First-principles data

## H₆IrRbSr (space group No. 216)
r²SCAN results
calculated min. direct gap: 3.49 eV
calculated band gap with SOC: 3.09 eV

## BBr₃O₇Pb₇ (space group No. 15), structure relaxed at the r²SCAN level
HSE06 with spin-orbit coupling results
calculated min. direct gap: 2.69 eV

## CsO₆Se₂Sm (space group No. 15)
HSE results
remark: 4f levels left out
calculated min. direct gap: 5.55 eV

## C₂₁H₃₀AuF₆Sb (space group No. 146)
HSE results
calculated min. direct gap: 4.70 eV
calculated band gap with SOC: 4.67 eV
calculated smallest direct gap including spin–orbit coupling (SOC): 4.67 eV

## AuBi₂NpO₈ (space group No. 2)
HSE results
calculated min. direct gap: 2.34 eV
calculated band gap with SOC: 2.02 eV
calculated smallest direct gap including spin–orbit coupling (SOC): 2.16 eV

## Ba₂LiO₆Pu (space group No. 225)
HSE results
calculated min. direct gap: 3.30 eV

## Al₄S₇Sn (space group No. 31)
HSE results
calculated min. direct gap: 3.92 eV
calculated band gap with SOC: 3.79 eV
calculated smallest direct gap including spin–orbit coupling (SOC): 3.85 eV

## CeSTeTl (space group No. 160)
HSE results
calculated min. direct gap: 2.74 eV

## Cl₄Rb₂Sr (space group No. 55)
r2SCAN+rVV10 results
calculated min. direct gap: 5.53 eV

## FrSTl (space group No. 62)
r2SCAN+rVV10 results
calculated min. direct gap: 1.93 eV
calculated band gap with SOC: 1.77 eV
calculated smallest direct gap including spin–orbit coupling (SOC): 1.88 eV

## PbZrO3 (space group Amm2)
HSE results
calculated min. direct gap: 3.99 eV
calculated band gap with SOC: 3.42 eV
calculated smallest direct gap including spin–orbit coupling (SOC): 3.72 eV

## GeLi₅Mg₃N₅ (space group No. 1)
HSE results
calculated min. direct gap: 3.52 eV